DFT results

Within r²SCAN+rVV10, Cs2WS4 (Pnma) is found to have a F_vib(50 K) of 30 meV per atom, a F_vib(100 K) of 22 meV per atom, a F_vib(200 K) of -5 meV per atom, a F_vib(298 K) of -42 meV per atom, a F_vib(600 K) of -199 meV per atom and a F_vib(1000 K) of -466 meV per atom.
Within DFT-r2SCAN, BaPd2GaAl (P4/nmm) is found to have a C11 of 93.0 GPa, a C12 of 52.5 GPa, a C13 of 55.4 GPa, a C33 of 52.0 GPa, a C44 of 33.4 GPa and a C66 of 5.2 GPa.
BaFeMo2O8 (C2/m) was studied in r²SCAN+U, where its electric field gradient Vzz at Ba equals -20.2 ×10²¹ V/m², its (Vxx − Vyy)/Vzz at the Ba site equals 0.03, its Ba quadrupolar coupling constant CQ (absolute value) equals 115 MHz, its frequency of the uppermost Ba NQR line equals 57.5 MHz, its electric field gradient Vzz at Fe equals 19.9 ×10²¹ V/m² and its (Vxx − Vyy)/Vzz at the Fe site equals 0.33.
Within DFT-r2SCAN, the (0001) surface of NiAs-type MnSb (P63/mmc) (ending in half a plane of Sb over Mn) is found to have a WF of 4.79 eV.
NaGe3P3 (Pmc21) was studied in HSE06 with spin–orbit coupling, where its intrinsic conductivity normalised by the relaxation time τ at 900 K equals 9.9e-05 ×10¹⁸ per Ω m s.
NbMo2S3Se3 (P3m1) (under uniaxial strain of +1% in the [1-100] direction) was studied in rev-vdW-DF2, where its mean density of states in a window of roughly ±0.2 eV centred on EF equals 0.317 states/eV per atom, its strain energy equals 0.940 meV per atom and its uniaxial stress (tension positive) equals 1.630 GPa.
F_Te in MgCd2ZnTe4 (I-4) (Δμ at the growth limit of lowest defect ΔHf) was studied in r²SCAN+rVV10 with HSE06 band edges, where its formation energy ΔEf with the Fermi level at the center of the bandgap equals 2.25 eV.
Within DFT-r2SCAN, CsCl-type OsSi is found to have a rigidity modulus of 147 GPa, a Young's modulus (Y) of 383 GPa, a Poisson's ratio of 0.30, a calculated density of 14.3 g/cm³, a modulus of hydrostatic compression of 319 GPa and an AU of 0.77. When OsSi (Pm-3m) is measured, the density is 13.98 g/cm³ (CsCl type).
Within DFT-r2SCAN, KZn(CO3)F (P-6c2) is found to have a B/G of 2.71, a longitudinal elastic wave velocity (vl) of 5.25 km s⁻¹, a shear-wave speed cs of 2.61 km s⁻¹, an average acoustic velocity of 2.93 km s⁻¹, a T_Debye of 372 K and a κL,min of 1.1 W/m·K.
Within DFT-r2SCAN, the (10-10) surface of ScTaN2 (P63/mmc) (terminated by Ta (out of TaN2) over 2 N (out of TaN2) and 2 Sc) is found to have a vertical relaxation of surface tantalum (negative towards the centre of the slab) of -0.24 Å.
Within DFT-r2SCAN, Fe5Si3 (Cmmm) is found to have a net magnetic moment μ of 0.00 μB per atom. Experiment gives Fe5Si3 (D8_8 (Mn5Si3 type), P63/mcm) a saturation moment per atom of 0.606 μB (0 K).
LuFe4Al8 (I4/mmm) (u: 6.1, double counting: fixed, bands: pbesol, kelvin: 600) was studied in PBEsol+DMFT at 600 K with U = 6.1 eV and a fixed double counting, where its smaller of the magnetic-ion shares of the valence and conduction band edge states in DMFT, taken as 0 when no gap exists or a wide band sets it equals 0.00 %.